Formula	Symmetry	Method	Remark	Net moment per formula unit [μB]
CoNi2MnB2	Cm, No. 8	GGA-PBEsol	another spin order may be lower	3.14